Simulation summary

DFT-r2SCAN gives Pt2CeGe2 (P4/nmm, tetragonal) a mean net atomic charge of Ce from Bader analysis of 1.64 e, a mean net atomic charge of Pt from Bader analysis of -1.12 e and a mean net atomic charge of Ge from Bader analysis of 0.30 e.

r2SCAN+rVV10 predicts that Bi2Ba6NF (Fm-3m, cubic) has a mean net atomic charge of Ba from Bader analysis of 1.11 e, a mean net atomic charge of Bi from Bader analysis of -1.92 e, a mean net atomic charge of N from Bader analysis of -1.87 e and a mean net atomic charge of F from Bader analysis of -0.91 e.

DFT-r2SCAN predicts that In6Ag6Ba (Immm, orthorhombic) has a mean net atomic charge of Ba from Bader analysis of 1.16 e, a mean net atomic charge of Ag from Bader analysis of -0.29 e and a mean net atomic charge of In from Bader analysis of 0.09 e.

DFT-r2SCAN gives braggite (Pt3PdS4) a mean net atomic charge of Pd from Bader analysis of 0.40 e, a mean net atomic charge of Pt from Bader analysis of 0.30 e and a mean net atomic charge of S from Bader analysis of -0.33 e.

r2SCAN+U gives Cu3FeP4O16 (Pm, monoclinic) a mean net atomic charge of Cu from Bader analysis of 1.40 e, a mean net atomic charge of Fe from Bader analysis of 2.04 e, a mean net atomic charge of P from Bader analysis of 3.87 e and a mean net atomic charge of O from Bader analysis of -1.36 e.

DFT-r2SCAN gives Eu2Li (I4/mmm, tetragonal) a mean net atomic charge of Eu from Bader analysis of -0.24 e.

DFT-r2SCAN gives Zn4Ho8Ba5O21 (I4/m, tetragonal) a mean net atomic charge of Ba from Bader analysis of 1.53 e, a mean net atomic charge of Ho from Bader analysis of 2.14 e, a mean net atomic charge of Zn from Bader analysis of 1.23 e and a mean net atomic charge of O from Bader analysis of -1.42 e.

DFT-r2SCAN predicts that NdO2H2Cl (P21/m, monoclinic) has a mean net atomic charge of Nd from Bader analysis of 2.27 e, a mean net atomic charge of O from Bader analysis of -1.32 e, a mean net atomic charge of H from Bader analysis of 0.57 e and a mean net atomic charge of Cl from Bader analysis of -0.78 e.

DFT-r2SCAN predicts that ZnIr2CoSc4 (R-3m, rhombohedral) has a mean net atomic charge of Sc from Bader analysis of 1.55 e, a mean net atomic charge of Co from Bader analysis of -0.85 e, a mean net atomic charge of Ir from Bader analysis of -2.37 e and a mean net atomic charge of Zn from Bader analysis of -0.63 e.

DFT-r2SCAN predicts that Sc3Zn2In4 (C2/m) has a mean net atomic charge of Sc from Bader analysis of 1.36 e, a mean net atomic charge of Zn from Bader analysis of -0.51 e and a mean net atomic charge of In from Bader analysis of -0.76 e.

DFT-r2SCAN gives TaLiF6 (R-3, rhombohedral) a mean net atomic charge of Li from Bader analysis of 0.93 e, a mean net atomic charge of Ta from Bader analysis of 3.31 e and a mean net atomic charge of F from Bader analysis of -0.71 e.

r2SCAN+rVV10 gives CdAlSbPo (R3m) a mean net atomic charge of Cd from Bader analysis of 0.42 e, a mean net atomic charge of Al from Bader analysis of 1.75 e, a mean net atomic charge of Sb from Bader analysis of -1.42 e and a mean net atomic charge of Po from Bader analysis of -0.75 e.

DFT-r2SCAN predicts that GaInPb2S5 (Cmc21, orthorhombic) has a mean net atomic charge of Pb from Bader analysis of 1.11 e, a mean net atomic charge of In from Bader analysis of 1.43 e, a mean net atomic charge of Ga from Bader analysis of 1.30 e and a mean net atomic charge of S from Bader analysis of -0.99 e.

DFT-r2SCAN predicts that Sn4Au4Ti3 (I-42m, tetragonal) has a mean net atomic charge of Ti from Bader analysis of 1.51 e, a mean net atomic charge of Au from Bader analysis of -1.50 e and a mean net atomic charge of Sn from Bader analysis of 0.37 e.

DFT-r2SCAN predicts that TlNa2CsF6 (R3, rhombohedral) has a mean net atomic charge of Cs from Bader analysis of 0.92 e, a mean net atomic charge of Na from Bader analysis of 0.91 e, a mean net atomic charge of Tl from Bader analysis of 1.89 e and a mean net atomic charge of F from Bader analysis of -0.77 e.

r2SCAN+rVV10 gives NaCsB2Br8 (P-3, trigonal) a mean net atomic charge of Cs from Bader analysis of 0.86 e, a mean net atomic charge of Na from Bader analysis of 0.88 e, a mean net atomic charge of B from Bader analysis of 1.52 e and a mean net atomic charge of Br from Bader analysis of -0.60 e.

DFT-r2SCAN predicts that Pt2Mg13 (P-1, triclinic) has a mean net atomic charge of Mg from Bader analysis of 0.81 e and a mean net atomic charge of Pt from Bader analysis of -5.24 e.

DFT-r2SCAN predicts that Sr2GaAl3 (Pmm2) has a mean net atomic charge of Sr from Bader analysis of 1.37 e, a mean net atomic charge of Ga from Bader analysis of -1.94 e and a mean net atomic charge of Al from Bader analysis of -0.27 e.

DFT-r2SCAN predicts that Ti2Sr2BaO7 (I4/mmm, tetragonal) has a mean net atomic charge of Ba from Bader analysis of 1.57 e, a mean net atomic charge of Sr from Bader analysis of 1.60 e, a mean net atomic charge of Ti from Bader analysis of 2.31 e and a mean net atomic charge of O from Bader analysis of -1.34 e.

DFT-r2SCAN predicts that GaZn2Au6 (C2/m, monoclinic) has a mean net atomic charge of Au from Bader analysis of -0.35 e, a mean net atomic charge of Zn from Bader analysis of 0.68 e and a mean net atomic charge of Ga from Bader analysis of 0.74 e.

DFT-r2SCAN gives AlIn3Ca6 (P21/m, monoclinic) a mean net atomic charge of Ca from Bader analysis of 1.25 e, a mean net atomic charge of In from Bader analysis of -1.75 e and a mean net atomic charge of Al from Bader analysis of -2.22 e.

r2SCAN+rVV10 predicts that AuSb2 (Cmcm) has a mean net atomic charge of Au from Bader analysis of -0.65 e and a mean net atomic charge of Sb from Bader analysis of 0.33 e.

r2SCAN+rVV10 predicts that RbPaBi2 (R-3m) has a mean net atomic charge of Rb from Bader analysis of 0.74 e, a mean net atomic charge of Pa from Bader analysis of 1.62 e and a mean net atomic charge of Bi from Bader analysis of -1.18 e.

DFT-r2SCAN predicts that RuBi12O20 (I23, cubic) has a mean net atomic charge of Bi from Bader analysis of 1.88 e, a mean net atomic charge of Ru from Bader analysis of 1.63 e and a mean net atomic charge of O from Bader analysis of -1.21 e.

r2SCAN+rVV10 predicts that Ca5Sn2Bi2 (Cmce) has a mean net atomic charge of Ca from Bader analysis of 1.37 e, a mean net atomic charge of Sn from Bader analysis of -1.56 e and a mean net atomic charge of Bi from Bader analysis of -1.87 e.

DFT-r2SCAN predicts that WZr3Ca3N8 (R-3m, rhombohedral) has a mean net atomic charge of Ca from Bader analysis of 1.47 e, a mean net atomic charge of Zr from Bader analysis of 2.34 e, a mean net atomic charge of W from Bader analysis of 2.57 e and a mean net atomic charge of N from Bader analysis of -1.75 e.

DFT-r2SCAN gives Al6Cu6Pu (Immm, orthorhombic) a mean net atomic charge of Pu from Bader analysis of 1.03 e, a mean net atomic charge of Cu from Bader analysis of -0.98 e and a mean net atomic charge of Al from Bader analysis of 0.80 e.

r2SCAN+U predicts that SnCrKO4 (Pm, monoclinic) has a mean net atomic charge of K from Bader analysis of 0.87 e, a mean net atomic charge of Cr from Bader analysis of 1.84 e, a mean net atomic charge of Sn from Bader analysis of 2.49 e and a mean net atomic charge of O from Bader analysis of -1.30 e.

r2SCAN+rVV10 predicts that Cs4YI7 (C2/m) has a mean net atomic charge of Cs from Bader analysis of 0.83 e, a mean net atomic charge of Y from Bader analysis of 1.97 e and a mean net atomic charge of I from Bader analysis of -0.76 e.

r2SCAN+rVV10 gives C13H14O2 (P21, monoclinic) a mean net atomic charge of C from Bader analysis of 0.14 e, a mean net atomic charge of H from Bader analysis of 0.04 e and a mean net atomic charge of O from Bader analysis of -1.20 e.

r2SCAN+rVV10 gives InY4Se3 (Cmmm, orthorhombic) a mean net atomic charge of Y from Bader analysis of 1.68 e, a mean net atomic charge of In from Bader analysis of -1.94 e and a mean net atomic charge of Se from Bader analysis of -1.59 e.

r2SCAN+rVV10 predicts that Ga2CuSe3Cl (Cm, monoclinic) has a mean net atomic charge of Cu from Bader analysis of 0.47 e, a mean net atomic charge of Ga from Bader analysis of 1.13 e, a mean net atomic charge of Se from Bader analysis of -0.71 e and a mean net atomic charge of Cl from Bader analysis of -0.60 e.